{"formula": "tetragonal NdOsSi3", "sg": "I4mm, No. 107", "xc": "r2SCAN", "volume of the conventional unit cell (Z = 2) [Å³]": 178.9, "volume per atom [Å³]": 17.89}
{"formula": "tetragonal RaSrO2", "sg": "P4/nmm, No. 129", "xc": "r2SCAN", "cell volume [Å³]": 164.3, "number of atoms in the cell": 8}
{"formula": "cubic NiCu3", "sg": "Pm-3m, No. 221", "xc": "PBEsol", "cell volume V (4 atoms) [Å³]": 44.09}
{"formula": "monoclinic Cs2MoO2S2", "sg": "C2/c, No. 15", "xc": "r2SCAN", "unit cell volume [Å³]": 815.3, "number of atoms in the cell": 28, "volume per atom [Å³]": 29.12}